| Formula | Symmetry | Theory | CIELAB lightness L* | CIE a* | CIELAB b* | Chroma C* |
|---|---|---|---|---|---|---|
| Zr2AgIn5 | No. 55 | r2SCAN | 81 | -3 | 2 | 4 |
| Ag6AuGe | No. 38 | r2SCAN | 89 | 0.00 | 3 | 3 |
| ordered Mg0.75Zn0.25Al3 | No. 123 | r2SCAN | 95 | -1 | -1 | 1 |
| Ho2MgGe2 | P4/mbm | r2SCAN | 75 | -2 | 1 | 2 |
| SrIrAs | No. 109 | r2SCAN | 75 | -4 | 0.00 | 4 |
| MgCu2Ga4 | No. 12 | r2SCAN | 90 | -1 | 0.00 | 1 |
| CaPd4In3 | P4/mmm | r2SCAN | 76 | -1 | 6 | 6 |
| La3Mg | No. 221 | r2SCAN | 88 | -1 | 5 | 6 |